At the DFT (r2SCAN) level, Ag43 Sc29 Ta8 [I-42m, no. 121] shows a unit-cell volume (Z = 8) of 12220 Å³.
According to DFT (r2SCAN), La1 N1 O5 Sr1 Ti2 [Pc, no. 7] has a unit cell volume of 242.4 Å³ and a number of formula units Z of 2.
According to r2SCAN+rVV10, N1 O2 Re1 [Cmcm, no. 63] has a volume of the unit cell (Z = 4) of 249.4 Å³.
According to rVV10, Ge1 S2 Sn1 [Pm, no. 6] has a unit cell volume of 98.51 Å³ and a number of formula units Z of 1.
At the DFT (r2SCAN) level, Co1 Ge2 Ni1 Ta2 [Pmn2_1, no. 31] shows a volume of the unit cell (Z = 2) of 167.2 Å³.
At the DFT-PBEsol level, Sr2CuN2 [I4/mmm] shows a unit cell volume of 177.2 Å³ and a number of formula units Z of 2.
According to DFT (r2SCAN), Ga2 Th1 [I4_1/amd, no. 141] has a cell volume V (Z = 4) of 266.1 Å³ and a volume per atom of 22.18 Å³.
At the hybrid DFT (HSE06) level, TaNb3V4Al4 [Pmm2] shows a conventional cell volume of 184.4 Å³ and a number of formula units Z of 1.
At the DFT-PBEsol level, Ba26 N1 O26 Tm1 [Fm-3m, no. 225] shows a cell volume V of 4404 Å³, a number of formula units Z of 4 and a volume per atom of 20.39 Å³.
According to DFT (r2SCAN), Al2 Cu1 V1 [P4/mmm, no. 123] has a unit cell volume (4 atoms) of 54.12 Å³.
At the DFT-PBE level, Fe1 Pt1 Si1 [Fdd2, no. 43] shows a unit cell volume of 699.4 Å³ and a number of formula units Z of 16.
At the LAK level, As4 Ca1 Ir4 La1 [P4/mmm, no. 123] shows a cell volume of 199.5 Å³ and a number of formula units Z of 1.
According to SevenNet-l3i5 (machine-learned potential), Cu1 Ge1 Mg1 O6 Sn1 [R3, no. 146] has a unit-cell volume (hexagonal axes) of 327.4 Å³ and a number of formula units Z of 3.
At the DFT-PBE level, NiAs-type MoN [P63/mmc] shows a unit-cell volume of 40.16 Å³ and a number of atoms in the cell of 4.
According to DFT (r2SCAN), AmZrF6 [Cmme] has a cell volume V (32 atoms) of 449.6 Å³.
At the hybrid DFT (HSE06) level, ScZrP2 [C2/m] shows a volume of the unit cell (8 atoms) of 146.7 Å³.
At the DFT-PBEsol level, As1 Ir1 La1 P1 Ru1 [C222_1, no. 20] shows a cell volume (20 atoms) of 361.9 Å³ and a volume per atom of 18.10 Å³.
At the DFT (LDA) level, F3 Ni1 O1 [C2/m, no. 12] shows a unit cell volume (20 atoms) of 211.0 Å³ and a volume per atom of 10.55 Å³.
According to r2SCAN+rVV10, Sc2Al3 [Fdd2] has a volume of the conventional unit cell (40 atoms) of 763.6 Å³.
According to DFT (r2SCAN), AgZnGa4 [P2/c] has a cell volume of 208.0 Å³ and a number of atoms in the cell of 12.
At the DFT (r2SCAN) level, Li2 Mo1 Np1 O6 [R3, no. 146] shows a unit cell volume (hexagonal axes, 30 atoms) of 341.7 Å³.
At the HISS level, Ni1 Pd1 Sn1 [P4/nmm, no. 129] shows a unit cell volume of 93.43 Å³ and a number of atoms in the cell of 6.
According to DFT (r2SCAN), Ga3 Ge1 Zr4 [Imm2, no. 44] has a unit cell volume (16 atoms) of 305.0 Å³ and a volume per atom of 19.06 Å³.
At the DFT-PBEsol level, Al2 Sc3 Zn1 [P4/mmm, no. 123] shows a conventional cell volume (6 atoms) of 111.1 Å³ and a volume per atom of 18.52 Å³.